Calculated properties

We ran DFT (r2SCAN) on Y<sub>3</sub>Ga<sub>8</sub> (#12) and found that its R(450 nm) is 55 %, its R(550 nm) is 55 %, its R(633 nm) is 55 % and its R(650 nm) is 55 %.